Calculated properties

crystal & case & theory & volume per atom [Å3/atom] \\
\hline
γ-MoC & +3% (10$\bar{1}$0) biaxial strain & DFT-HSE06 & 10.6 \\